DFT results

- Cu2Al (Fm-3m, no. 225): MACE-MPA-0 (machine-learned potential) cell volume per atom 15 Å³ per atom
- La3N2Se (C2/m, no. 12): HSE06 near-Fermi-level density of states (DOS, window half-width ≈ 0.4 eV) 0.194 states/eV per atom
- AuC2N3 (Cmcm, no. 63): HSE06+D3 min. optical phonon freq. at Γ (imag. as negative) 11.29 1/cm
- PtC4O2N2H10Cl2 (P-1, no. 2): r2SCAN+rVV10 distance between the nearest hydrogen and oxygen atoms 0.99 angstrom, distance between the nearest hydrogen and carbon atoms 1.09 angstrom, distance between the nearest nitrogen and carbon atoms 1.28 angstrom, distance between the nearest nitrogen and platinum atoms 1.99 angstrom, distance between the nearest hydrogen and chlorine atoms 2.14 angstrom
- SrSn2Te3 (Pmc21, no. 26): r2SCAN+rVV10 energy spacing of the two uppermost valence bands 0.08 eV
- brucite Mg(OH)2: r2SCAN+D3 computed E_gap 5.3 eV
- hexagonal perovskite Ba5Nb4O15, free carriers (electrons): HSE06 + spin-orbit coupling max. power factor/τ (T = 300 K) 15 ×10¹⁰ W/(m K² s), max. power factor/τ (T = 600 K) 34 ×10¹⁰ W/(m K² s), max. power factor/τ (T = 900 K) 48 ×10¹⁰ W/(m K² s)
- HfZrMoCu (F-43m, no. 216): r2SCAN+rVV10 formation energy per atom -0.1 eV/atom
- TaWB2 (Pmc21, no. 26): r2SCAN net magnetic moment μ 0.0 Bohr magnetons per atom
- CrNi5 (P4/mmm): PBEsol transverse acoustic velocity vT in polycrystalline form 3.450 km s⁻¹, θD from elastic constants 525.0 K
- LiCoCl3 (P21/m, no. 11): r2SCAN+U+rVV10 average Bader charge of Li 0.91 e, average Bader charge of Co 1.24 e, average Bader charge of Cl -0.72 e
- Tb2SiI2 (P-3m1, no. 164): r2SCAN+rVV10 effective mass of conduction electrons within the a–b plane 0.20 m_0, effective electron mass in the c direction 1.3 m_0
- LiCaGdSe3 (C2/m, no. 12): r2SCAN distance to the convex hull 49 meV per atom, E_coh 4.55 eV/atom, ρ 4.98 g/cm³
- Ba4Ta2WO12 (R3m), electrons: HSE06 + spin-orbit coupling thermoelectric power at 900 K and a carrier density of 1e+18 cm⁻³ -710 uV/K, thermoelectric power at 900 K and a carrier density of 1e+19 cm⁻³ -512 uV/K, thermoelectric power at 900 K and a carrier density of 1e+20 cm⁻³ -317 uV/K, thermoelectric power at 900 K and a carrier density of 1e+21 cm⁻³ -154 uV/K
- CaBe2As2 (P-3m1), (0001) surface, ending in Be over As, from the bulk band edges: r2SCAN surface ionization energy 4.7 eV
- NbNi2TeSe (Pnma): r2SCAN+rVV10 formation energy per atom -0.5 eV/atom
- BaIn4Te7 (Pmn21, no. 31): r2SCAN+rVV10 formation energy per atom -0.7 eV/atom
- BaAu2Zn6 (P4/mmm, no. 123): r2SCAN main component Vzz of the EFG tensor at Ba 4.36 ×10²¹ V/m², Ba-site field-gradient asymmetry parameter 0.00, magnitude of e²qQ/h at the Ba site 24.9 MHz, max. NQR freq. (Ba) 12.4 MHz
- Ag2TlO4 (I41/a): r2SCAN cell volume per atom 13 Å³ per atom
- CaSc4Au5 (P4/mmm, no. 123): r2SCAN distance between the nearest scandium and gold atoms 2.85 angstrom, distance between the nearest calcium and gold atoms 3.19 angstrom
- NiRhIr6 (P4/mmm, no. 123): r2SCAN C11 538 GPa, C12 238 GPa, C13 237 GPa, C33 534 GPa, C44 229 GPa, C66 228 GPa
- In3GaP4 (P-43m, no. 215): r2SCAN ρ 4.60 g/cm³, E_compound − E_competing phases 19 meV per atom, E_coh 3.34 eV/atom
- Cu2O3 (Fdd2), interstitial H, in equilibrium with the phases into which the crystal would decompose: r2SCAN with HSE06 band edges (remark: further charges may be stable) defect formation energy with EF halfway between the VBM and CBM -0.26 eV
- Ti4NbN5 (I4/mmm): r2SCAN compression modulus 302 GPa
- Mg2Ga2Se5 (P-3m1), at 600 K: r2SCAN+rVV10 percentage ratio of third-order to harmonic forces under classical thermal sampling 28, 100 × τ_4ph⁻¹/τ_total⁻¹ for heat-carrying modes 15, coherences' conductivity κC as a percentage of total lattice thermal conductivity 7
- Gd2BiO2 (I4/mmm), +0.5% uniaxial strain along [001]: PBEsol (remark: without LO-TO splitting) highest optical phonon frequency at Γ 506 1/cm
- triclinic In4Sn3O12 (001) grown on tetragonal Th2N2Te (101): r2SCAN+rVV10 ideal work of separation 1.66 J m-2, shortest nearest-neighbor distance across the interface 2.08 angstrom, interface dipole potential 2.23 eV
- V6RuRh (Cmmm): r2SCAN average volume of vanadium atoms by Bader partitioning 11.2 Å3, average volume of ruthenium atoms by Bader partitioning 19.0 Å3, average volume of rhodium atoms by Bader partitioning 19.1 Å3
- V5Ni (Cmmm, no. 65): r2SCAN cell volume per atom 13 Å³ per atom
- Tl2CdSnSe4 (I-42m): r2SCAN+rVV10 distance to the convex hull 0.0 meV per atom, E_coh 3.10 eV/atom, ρ 7.12 g/cm³, ΔHf (incl. SOC) -0.523 eV/atom [observed: density 7.144 g/cm³ (α, tetragonal, calculated from X-ray lattice parameters)]
- NaTl2In3Cl6 (C2/m, no. 12): HSE06 computed E_gap 2.1 eV
- B2NP (P-4m2, no. 115): TPSSh computed lowest direct band-gap energy E_dir 1.115 eV